DFT results

With DFT (r2SCAN), we obtain for Fe5Rh (C2/m) a Vzz at the Rh nucleus of 1.45 ×10²¹ V/m² and a quadrupole asymmetry parameter for rhodium of 0.57.

With r²SCAN+rVV10 and r²SCAN, we obtain for K3MoO(SH)S3 (Pmn21) an elastic stiffness C11 of 39.5 GPa, an elastic stiffness C12 of 12.6 GPa, an elastic stiffness C13 of 13.5 GPa, an elastic stiffness C22 of 40.1 GPa, an elastic stiffness C23 of 12.5 GPa and an elastic stiffness C33 of 37.1 GPa.

With r²SCAN+SOC, we obtain for Cu2ZnGeSe4 (I-4) (remark: The undoped crystal's own electrons and holes change the coefficient by 10 μV/K or more up to 10¹⁹ per cm³ at 600 K and up to 10²⁰ at 900 K, and the second set's often at heavier doping and lower temperature too. Those values, of which some even have their sign reversed, hang on the gap, and on giving electrons and holes the same relaxation time. r2SCAN usually makes a gap too narrow. HSE06 gives these bands a gap of 0.99 eV) a Seebeck coefficient α at 300 K without doping of -371 μV/K, a Seebeck coefficient α at 600 K without doping of -192 μV/K and a Seebeck coefficient α at 900 K without doping of -127 μV/K.

With r²SCAN+rVV10, we obtain for C6H16O4SSn (P-1) a G-modulus of 5.5 GPa, a Young's modulus of 14.3 GPa, a Poisson's coefficient ν of 0.30, a ρ of 1.94 g/cm³, a bulk modulus of 11.4 GPa and a universal anisotropy index A^U of 2.9.

Calculations on NaBa3TaO6 (R-3c) (at 600 K) with DFT (r2SCAN) yield a median mean free path Λ of thermal energy carriers of 16 nm, a median group velocity vg of the heat carriers of 2.4 km s⁻¹ and a thermal-conductivity-weighted median phonon lifetime of 6.1 ps.

With r²SCAN+DMFT at 600 K with a fixed double counting, paramagnetic, we obtain for YFeGeSi (Cmcm) (double counting: fixed, bands: r2scan, kelvin: 600) a DMFT gap in the paramagnetic phase of 0.0 eV, a largest screened local moment along one axis from paramagnetic DMFT of 1.44 μB and a max. local √⟨m_z²⟩ (DMFT) of 2.17 μB.

With r²SCAN+SOC, we obtain for the (110) surface of Ba2Rh (P42/mnm) (10.1 Å film) a DOS within ~0.2 eV of EF of 1.032 states/eV per atom.

With PET-OMAD-S (machine-learned potential), we obtain for Ta5C3P2 (R-3m) a volume per atom of 12.8 Å3/atom.

With r²SCAN with HSE06 band edges, we obtain for the point defect Pr_{Sr} in Sr2Zr3O8 (C2/m) (remark: further charges may be stable) a PL FWHM (300 K, hole capture, initial charge 0) of 0.63 eV.

Calculations on LaRu2/3C-SiC(110) with r²SCAN with HSE06 band edges (remark: this method failed its lab check) yield an n-type Schottky barrier of 0.19 eV and a p-type Schottky barrier of 2.04 eV.

With r²SCAN+rVV10 with HSE06 band edges, we obtain for Li on Mg's site in AgMg2InSe4 (Cm) (site 2a at 0.23 0 0.58) an ε(0/-1) − Ev of 0.14 eV and an Ec − ε(0/-1) of 1.02 eV.

Calculations on Sc6TeO12 (R-3) with DFT (r2SCAN) yield a mean force-constant self-term for Sc of 246 N/m, a mean force-constant self-term for Te of 751 N/m and a mean force-constant self-term for O of 219 N/m.

With r²SCAN+SOC, we obtain for MoNi (P4/mmm) (constrained to the MoIr lattice) a max. atomic spin moment ms of 0.585 μB and a largest magnitude of the atomic orbital moment μL of 0.042 μB.

With DFT (r2SCAN), we obtain for BaAuZn2Ga (I4mm) a Zn quadrupolar coupling magnitude of 8.03 MHz, a highest ν_NQR(Zn) of 2.25 MHz, a Vzz at the Ga nucleus of 3.50 ×10²¹ V/m², a quadrupole asymmetry parameter for gallium of 0.00, a Ga quadrupolar coupling magnitude of 14.5 MHz and a highest ν_NQR(Ga) of 7.23 MHz.

With hybrid DFT (HSE06), we obtain for a random alloy of Ba3Mn0.5V1.5O8 (R-3m) a theoretical band gap of 3.79 eV.

Calculations on LaNi2SbN (Cmcm) with DFT (r2SCAN) (remark: metallic, and in good metals electrons carry most of the heat) yield a Pugh's ratio B/G of 2.34, a longitudinal sound velocity of 4.99 km s⁻¹, a transverse sound velocity of 2.61 km s⁻¹, an average sound velocity of 2.92 km s⁻¹, a Debye characteristic temperature of 343 K and a κL,min of 0.88 W m⁻¹ K⁻¹.